Within r²SCAN+rVV10, melt-quenched amorphous Ge27Si22Sb12Se39 (remark: a learned potential made the glass) is found to have an isochoric specific heat capacity from harmonic phonons at 100 K of 0.214 J g⁻¹ K⁻¹, an isochoric specific heat capacity from harmonic phonons at 150 K of 0.265 J g⁻¹ K⁻¹, an isochoric specific heat capacity from harmonic phonons at 200 K of 0.293 J g⁻¹ K⁻¹, an isochoric specific heat capacity from harmonic phonons at 250 K of 0.310 J g⁻¹ K⁻¹, an isochoric specific heat capacity from harmonic phonons at room temperature of 0.321 J g⁻¹ K⁻¹ and an isochoric specific heat capacity from harmonic phonons at 400 K of 0.333 J g⁻¹ K⁻¹.
Within r2SCAN meta-GGA, orthorhombic YSc2Te (Cmcm) is found to have an elongation of the Wulff polyhedron of 1, a flatness of the minimum-surface-energy crystal shape of 1.011, a Wulff area fraction of the main facet family of 44 %, a weighted surface energy of the Wulff shape of 0.98 J m-2, a 5 nm particle formation energy of -0.534 eV/atom and a degree of sphericity of the equilibrium crystal habit of 0.95.
rhombohedral CsPuBr6 (R-3m) was studied in r²SCAN+U, where its nearest-neighbour bond length d(Pu–Br) equals 2.69 Å and its nearest-neighbour bond length d(Cs–Br) equals 3.87 Å.
tetragonal La2AcO4Br (P4/mmm) was studied in r2SCAN meta-GGA, where its V_zz at the O nucleus equals -1.71 ×10²¹ V/m², its η_Q(O) equals 0.06, its absolute value of eQV_zz/h at the oxygen nucleus equals 1.06 MHz, its highest NQR transition frequency for O equals 0.317 MHz, its V_zz at the Br nucleus equals -5.93 ×10²¹ V/m² and its η_Q(Br) equals 0.00.
Within r2SCAN meta-GGA, Sr2PdAu3Ge4 (P-4m2) is found to have a ⟨V_Bader⟩(Sr) of 18.7 Å3, a ⟨V_Bader⟩(Pd) of 21.3 Å3, a ⟨V_Bader⟩(Au) of 25.5 Å3 and a ⟨V_Bader⟩(Ge) of 19.0 Å3.
hexagonal Sc3IrGa3Ge2 (P-62m) was studied in r2SCAN meta-GGA, where its bulk modulus B equals 113 GPa.
tetragonal ScTiPt6 (P4/mmm) was studied in r2SCAN meta-GGA, where its shear modulus μ equals 109 GPa, its Young's modulus E equals 284 GPa, its ν equals 0.30, its crystallographic density D_x equals 17 g/cc, its bulk modulus B equals 238 GPa and its universal anisotropy equals 0.30.
Within r2SCAN meta-GGA, monoclinic Ti3Ta4Nb4 (C2/m) is found to have a cell volume per atom of 17.8 Å³/atom.